First-principles data

[DFT-r2SCAN] magnesium cyanamide (I-42d, No. 122): electron effective mass = 0.72 m_e
[r²SCAN+D3(BJ)] C6H8N8O8 (C2/m, No. 12): electron effective mass = 1.51 m_e
[r²SCAN+rVV10] NaHBrCl (Cm): electron effective mass = 0.38 m_e
[r²SCAN+D3(BJ)] Ba2H2O2BrCl (P3m1), 1 + 1 superlattice: electron effective mass = 0.41 m_e
[DFT-r2SCAN] Ba4Hf3O10 (I4/mmm, No. 139), -3% axial strain in the [001] direction: electron effective mass = 0.51 m_e
[r²SCAN+U] CaNiO(AsO4) (P212121): electron effective mass = 0.85 m_e
[r²SCAN+rVV10] RbAgS3 (C2/c, No. 15): electron effective mass = 0.48 m_e
[DFT-HSE06] AuAlSTe (I212121, No. 24): electron effective mass = 0.15 m_e
[DFT-r2SCAN] Rb2GeBr4 (I4/mmm): electron effective mass = 0.20 m_e
[r²SCAN+rVV10] RbErSnTe3 (P21/m): electron effective mass = 0.36 m_e
[DFT-r2SCAN] Ga2Al5P7 (R3m, No. 160): electron effective mass = 0.35 m_e
[DFT-r2SCAN] NaClF6 (C2/m, No. 12): electron effective mass = 4.80 m_e